Computed values

Ca2AlO3Br in P4/nmm by r²SCAN => magnetic moment per formula unit 0.00 μB
Co3SeSn2S in R3m by GGA-PBE (remark: another spin order may be lower) => magnetic moment per formula unit 0.99 μB